Simulation summary

formula, symmetry, functional, ΔEf [eV atom⁻¹]
ZrSb2, P4/nmm, DFT-PBEsol, -0.56